CuAu-ordered Ga2AsP (P-4m2) | r²SCAN+rVV10 | magnetic moment per formula unit 0.00 μB